Compound; Space group; Case; Method; Result
SnTiO4; Cmmm; -; rigid-ion Morse (force field); V/N 11.2 A^3/atom
InGaAlP3; P3m1; uniaxially strained by +2.4% along [0001]; GW (G0W0@PBE); calculated bandgap energy 1.75 eV
(PH3I2)(PI2Cl); P1; -; r2SCAN+D4; "crystallographic density Dx 3.48 g/cm3; formation energy ΔEcp relative to the most competing phases 51 meV/atom"
V4NF5; I41/amd; -; r2SCAN+U; calculated smallest valence-to-conduction band separation at the same k-point 1.59 eV